DFT results

Pt2PbS3 [P41212, tetragonal] / r2SCAN / modulus of rigidity: 15 GPa / Young's modulus: 42 GPa
CoF2 [Pnma, orthorhombic] / r²SCAN+U / modulus of rigidity: 24.4 GPa / Young's modulus: 59.1 GPa / Poisson's ratio ν: 0.21 / mass density: 4.46 g/cm3 / bulk modulus −V(∂P/∂V): 25.7 GPa / Ranganathan–Ostoja-Starzewski anisotropy index: 2.5 [expt.: CoF2 (P42/mnm): density = 4.46 g/cm³ (298 K), bulk modulus = 102 GPa; CoF2 (rutile, P42/mnm): shear modulus = 39.22 GPa (298 K, Hill average from single-crystal elastic constants, resonance), Poisson's ratio = 0.347 (298 K, Hill average from single-crystal elastic constants, ultrasonic pulse)]
Al4Ba7Sb9 [Pmmn, orthorhombic] / r²SCAN+rVV10 / modulus of rigidity: 17.4 GPa / Young's modulus: 44.8 GPa / Poisson's ratio ν: 0.29 / mass density: 5.09 g/cm3 / bulk modulus −V(∂P/∂V): 34.3 GPa / Ranganathan–Ostoja-Starzewski anisotropy index: 0.85 [expt.: density = 5.14 g/cm³ (orthorhombic, calculated from the unit cell, X-ray diffraction)]
Cu3NaO4 [Pm-3n, cubic] / r²SCAN+U / modulus of rigidity: 47 GPa / Young's modulus: 128 GPa
SnLaGe [Cmcm, orthorhombic] / r2SCAN / modulus of rigidity: 36.5 GPa / Young's modulus: 92.0 GPa / Poisson's ratio ν: 0.26 / mass density: 6.64 g/cm3 / bulk modulus −V(∂P/∂V): 62.7 GPa / Ranganathan–Ostoja-Starzewski anisotropy index: 0.60
Ti5PtBa6O18 [P3m1, trigonal] / r2SCAN / modulus of rigidity: 73.3 GPa / Young's modulus: 185 GPa / Poisson's ratio ν: 0.26 / mass density: 6.41 g/cm3 / bulk modulus −V(∂P/∂V): 131 GPa / Ranganathan–Ostoja-Starzewski anisotropy index: 0.17
SrLaZnRuO6 [Pc] / r2SCAN / modulus of rigidity: 62 GPa / Young's modulus: 164 GPa
C13H24OS2 [P21, monoclinic] / r²SCAN+rVV10 / modulus of rigidity: 5.9 GPa / Young's modulus: 15.0 GPa / Poisson's ratio ν: 0.28 / mass density: 1.32 g/cm3 / bulk modulus −V(∂P/∂V): 11.3 GPa / Ranganathan–Ostoja-Starzewski anisotropy index: 0.73
body-centered cubic Li / r2SCAN / modulus of rigidity: 4.5 GPa / Young's modulus: 12.2 GPa / Poisson's ratio ν: 0.34 / mass density: 0.55 g/cm3 / bulk modulus −V(∂P/∂V): 13.0 GPa / Ranganathan–Ostoja-Starzewski anisotropy index: 12 [expt.: shear modulus = 4.24 GPa, Young's modulus = 11.5 GPa (bcc), Poisson's ratio = 0.3734 (298 K, quasi-isotropic), density = 0.5334 g/cm³ (293 K), bulk modulus = 12.1 GPa]
Sc2YSb3 [I4/mmm, tetragonal] / r²SCAN+rVV10 / modulus of rigidity: 40.8 GPa / Young's modulus: 102 GPa / Poisson's ratio ν: 0.25 / mass density: 5.64 g/cm3 / bulk modulus −V(∂P/∂V): 69.2 GPa / Ranganathan–Ostoja-Starzewski anisotropy index: 1.1
Ni3Er2B6 [Cmmm, orthorhombic] / r2SCAN / modulus of rigidity: 150 GPa / Young's modulus: 362 GPa / Poisson's ratio ν: 0.20 / mass density: 8.47 g/cm3 / bulk modulus −V(∂P/∂V): 202 GPa / Ranganathan–Ostoja-Starzewski anisotropy index: 0.06
In6Se3S2 [R-3m, rhombohedral] / r²SCAN+rVV10 / modulus of rigidity: 18.4 GPa / Young's modulus: 48.3 GPa / Poisson's ratio ν: 0.31 / mass density: 5.94 g/cm3 / bulk modulus −V(∂P/∂V): 41.9 GPa / Ranganathan–Ostoja-Starzewski anisotropy index: 0.87
AgTaO3 [R-3c] / r2SCAN / modulus of rigidity: 81.4 GPa / Young's modulus: 214 GPa / Poisson's ratio ν: 0.32 / mass density: 9.23 g/cm3 / bulk modulus −V(∂P/∂V): 194 GPa / Ranganathan–Ostoja-Starzewski anisotropy index: 0.54 [expt.: AgTaO3 (perovskite type): density = 9.244 g/cm³ (X-ray cell volume)]
Ca2CuRhN2 [Pmmm] / r2SCAN / modulus of rigidity: 52.6 GPa / Young's modulus: 136 GPa / Poisson's ratio ν: 0.29 / mass density: 4.82 g/cm3 / bulk modulus −V(∂P/∂V): 97.9 GPa / Ranganathan–Ostoja-Starzewski anisotropy index: 2.0
Bi2Sr2Ba2O [I4/mmm, tetragonal] / r²SCAN+rVV10 / modulus of rigidity: 26.0 GPa / Young's modulus: 64.1 GPa / Poisson's ratio ν: 0.23 / mass density: 6.22 g/cm3 / bulk modulus −V(∂P/∂V): 40.1 GPa / Ranganathan–Ostoja-Starzewski anisotropy index: 0.38
Ga6Ir7Y4 [Im-3m, cubic] / r2SCAN / modulus of rigidity: 76.1 GPa / Young's modulus: 197 GPa / Poisson's ratio ν: 0.29 / mass density: 12 g/cm3 / bulk modulus −V(∂P/∂V): 157 GPa / Ranganathan–Ostoja-Starzewski anisotropy index: 0.07